PBEsol run on tetragonal Ga3AlSb4 in P-4m2 (remark: doubtful: two programs disagree under PBEsol) finished: κ_ph ∥ c at 300 K = 28.74 W/mK
PBEsol run on PbGe2Si7 in R3m (remark: doubtful; metallic, and in good metals electrons carry most of the heat; the lattice part leaves out scattering by electrons, so may be too high) finished: κ_ph ∥ c at 300 K = 1.900 W/mK
PBEsol run on trigonal Mg2CdO3 in P-3m1, (10-10) in-plane biaxial strain of -1.6% (remark: doubtful) finished: κ_ph ∥ c at 300 K = 8.103 W/mK